{"formula": "Al5Ca", "sg": "Cmcm", "xc": "r²SCAN", "total spin moment per formula unit [μB]": 0.00}
{"formula": "SnGeTe2", "sg": "P4/mmm", "xc": "vdW-DF3-opt2", "net moment [μB/formula unit]": 0.00}
{"formula": "PdPt2Ni", "sg": "P4/mmm", "xc": "HSE", "net magnetic moment [μB/formula unit]": 2.10}
{"formula": "BeZn2S3", "sg": "Cc", "xc": "r2SCAN+rVV10", "net magnetic moment [μB per formula unit]": 0.00}
{"formula": "Y2Ge", "sg": "Cmcm", "xc": "GGA-PBEsol", "magnetic moment [μB/formula unit]": 0.00}
{"formula": "MnSmNaO4", "sg": "I4mm", "xc": "r²SCAN", "remark": "4f moments left out", "net magnetic moment [μB per formula unit]": 0.00}
{"formula": "Ru2SiO7", "sg": "P2", "xc": "r2SCAN+rVV10", "total spin moment [μB per formula unit]": 0.00}
{"formula": "Mn2TiZrSr4O12", "sg": "I4/mmm", "xc": "GGA-PBEsol", "remark": "not the ground state", "net magnetisation [μB per formula unit]": 6.0}
{"formula": "Ni2CoPt6Mg3", "sg": "C2/m", "xc": "AM05", "remark": "doubtful; another spin order may be lower", "magnetic moment [μB per formula unit]": 3.41}
{"formula": "VMoS2Se2", "sg": "P3m1", "xc": "optB88-vdW", "remark": "another spin order may be lower", "total magnetization per formula unit [μB]": 0.77}
{"formula": "LiRbBr2", "sg": "Cmcm", "xc": "r²SCAN", "magnetic moment [μB/formula unit]": 0.00}
{"formula": "Bi2CsF7", "sg": "C2/c", "xc": "r²SCAN", "total magnetic moment [μB per formula unit]": 0.00}